Calculated properties

Q: What does r2SCAN give for Ti₂AuAl₃ (#194)?
A: The DOS at the Fermi level is 0.61 per eV per atom.

Q: What does r2SCAN give for Y₃AuS₆ (#2)?
A: The band gap pressure coefficient is 30.1 meV/GPa, the theoretical slope of E_g versus the natural logarithm of volume is -2.08 eV, the theoretical logarithmic volume derivative of the minimum direct bandgap is -0.58 eV and the modulus of hydrostatic compression is 69.3 GPa.

Task: estimate the r2SCAN result for Nb₄GeB (#124).
Answer: orbital-resolved DOS at E_F for Nb 4d (eV⁻¹ per Nb atom) 0.56, orbital-resolved DOS at E_F for Ge 4s (eV⁻¹ per Ge atom) 0.007, orbital-resolved DOS at E_F for Ge 4p (eV⁻¹ per Ge atom) 0.068 and orbital-resolved DOS at E_F for B 2p (eV⁻¹ per B atom) 0.082

Task: estimate the HSE06 result for NaGaSnP₂ (#160).
Answer: magnetic moment per atom 0.00 μB per atom